First-principles data

ZnFe4SiO8 (Imm2, No. 44); r²SCAN+U; unit cell volume (28 atoms): 290.9 Å³; volume per atom: 10.39 Å³
B1 NbC; LDA; conventional cell volume: 86.00 Å³; number of atoms in the cell: 8; volume per atom: 10.75 Å³
CaCu5-type NdPt5; PET-OMat-S (machine-learned potential); cell volume (Z = 1): 112.5 Å³
Rb2VI3F (Immm); HSE06; cell volume V (14 atoms): 484.6 Å³
SrBiSbO6 (P312, No. 149); PBEsol; unit cell volume: 137.1 Å³; number of atoms in the cell: 9
Al6TeO12 (R-3, No. 148); HSE06; unit cell volume (hexagonal axes): 503.9 Å³; number of atoms in the cell: 57
VReS3Se (P3m1, No. 156); rVV10; volume of the unit cell: 108.9 Å³; number of atoms in the cell: 6
BaCuGaGe2 (I-4m2); PET-MAD-S 1.6 (machine-learned potential); cell volume (Z = 2): 210.4 Å³
Ca2NiAlO5 (Ima2, No. 46); r2SCAN; volume of the conventional unit cell (36 atoms): 412.6 Å³
Ba2SnPoO6 (Fm-3m, No. 225); HSE06; conventional cell volume (40 atoms): 619.6 Å³; volume per atom: 15.49 Å³
V7Ir (I4/mmm); LDA; unit-cell volume (16 atoms): 201.9 Å³
CsLuScF7 (Amm2, No. 38); SevenNet-0 (machine-learned potential); volume of the unit cell: 325.1 Å³; number of atoms in the cell: 20; volume per atom: 16.26 Å³